First-principles data

PBEsol predicts that Hf2SnGeO8 (Cmmm) has a lowest optical phonon at the zone centre (negative if imaginary) of 81.86 cm⁻¹, a mean electronic relative permittivity of 4.609, a mean lattice thermal conductivity at 300 K of 20.82 W/(m K), a mean lattice thermal conductivity at 300 K with a single isotope of each element of 21.10 W/(m K) and a long-wavelength refractive index (mean over directions) of 2.147.
PET-MAD-S 1.6 (machine-learned potential) gives LaPdSi (P-6m2) (-2.4% uniaxial strain along [1-100]) a lowest optical phonon at the zone centre (negative if imaginary) of 100.4 cm⁻¹.
PBEsol gives MgLu3O (Pm-3m) a lowest optical phonon at the zone centre (negative if imaginary) of 98.34 cm⁻¹.
r2SCAN gives AlB2N3 (P63mc) (at 12 GPa) a lowest optical phonon at the zone centre (negative if imaginary) of 123.8 cm⁻¹, a mean lattice thermal conductivity at 300 K of 136.7 W/(m K), a lattice thermal conductivity across the c axis at 300 K of 162.4 W/(m K), a lattice thermal conductivity along the c axis at 300 K of 85.34 W/(m K) and a mean lattice thermal conductivity at 300 K with a single isotope of each element of 147.0 W/(m K).
PET-OMAD-S (machine-learned potential) gives ordered Sn0.2Si0.3Ge0.5 (R3m) (+2.25% shear strain between [0001] and [1-100]) a lowest optical phonon at the zone centre (negative if imaginary) of 31.46 cm⁻¹.
PET-MAD-S 1.6 (machine-learned potential) predicts that Sr3Hg2P4 (C2/m) has a lowest optical phonon at the zone centre (negative if imaginary) of 48.59 cm⁻¹.
PET-MAD-S 1.6 (machine-learned potential) gives TaW7 (I4/mmm) a lowest optical phonon at the zone centre (negative if imaginary) of 119.1 cm⁻¹.
r2SCAN gives ordered Ba0.5Ca0.5Se (P63/mmc) (on the lattice of BaCaS2) a lowest optical phonon at the zone centre (negative if imaginary) of 65.50 cm⁻¹, a mean electronic relative permittivity of 5.365, a long-wavelength refractive index (mean over directions) of 2.316 and a birefringence (extraordinary less ordinary index) of 0.116.